{"formula": "dipotassium telluride", "sg": "Fddd, orthorhombic", "xc": "r2SCAN", "unit cell volume (Z = 8) [Å³]": 905.3}
{"formula": "GeSi₁₃", "sg": "Cm, monoclinic", "xc": "PET-OMAD-S (machine-learned potential)", "unit-cell volume [Å³]": 565.6, "number of atoms in the cell": 28}
{"formula": "2H-tungsten(IV) telluride", "xc": "rev-vdW-DF2", "unit cell volume (6 atoms) [Å³]": 153.8, "volume per atom [Å³]": 25.63}
{"formula": "Ti6Ta2Nb", "sg": "Ibam", "xc": "r2SCAN", "cell volume V [Å³]": 638.3, "number of formula units Z": 4}
{"formula": "ScNi₂Ge₂", "sg": "I4/mmm, tetragonal", "xc": "SevenNet-l3i5 (machine-learned potential)", "cell volume V [Å³]": 151.4, "number of formula units Z": 2, "volume per atom [Å³]": 15.14}
{"formula": "V7Mo", "sg": "P4/mmm", "xc": "r²SCAN+SOC", "cell volume V [Å³]": 108.2, "number of formula units Z": 1}
{"formula": "MgHgTe₂", "sg": "P4̄m2, tetragonal", "xc": "HSE06", "unit cell volume (4 atoms) [Å³]": 138.1}
{"formula": "LuGa3O6", "sg": "Pna21", "xc": "r2SCAN", "cell volume (40 atoms) [Å³]": 453.6}